Simulation summary

crystal; space group; functional; result
Zn2AgCu3Si2S8; C2, No. 5; HSE06; "unit-cell volume 607.3 Å³; number of formula units Z 2; volume per atom 18.98 Å³"
Cs2S; Pnma; PET-OMat-S (machine-learned potential); "unit-cell volume 508.8 Å³; number of formula units Z 4; volume per atom 42.40 Å³"
CuNi; Pm-3m, No. 221; PET-OMat-S (machine-learned potential); "unit-cell volume 22.48 Å³; number of formula units Z 1; volume per atom 11.24 Å³"
ScTiO; P4/nmm; r2SCAN; "unit-cell volume 80.04 Å³; number of atoms in the cell 6"
CuZrSiP; P4/nmm, No. 129; r2SCAN; "unit-cell volume (8 atoms) 121.6 Å³; volume per atom 15.20 Å³"
SiGe; P-6m2, No. 187; PBEsol; "unit-cell volume 84.96 Å³; number of atoms in the cell 4; volume per atom 21.24 Å³"
W3Ta2Ge2Si8; C2, No. 5; r²SCAN+rVV10; unit-cell volume (Z = 2) 421.2 Å³
Si4CGe3; Amm2, No. 38; MACE-MPA-0 (machine-learned potential); "unit-cell volume 296.7 Å³; number of formula units Z 2"
Ga2AuAgTe8; P-1, No. 2; PET-MAD-S 1.6 (machine-learned potential); unit-cell volume (Z = 1) 331.4 Å³
Au3InAl; P21/m; PBEsol; unit-cell volume (Z = 2) 185.6 Å³
AlGaZnS4; I-4, No. 82; PBEsol; "unit-cell volume (Z = 2) 284.6 Å³; volume per atom 20.33 Å³"
PdNiGeSi; Pmc21; PBE; "unit-cell volume 115.2 Å³; number of formula units Z 2; volume per atom 14.40 Å³"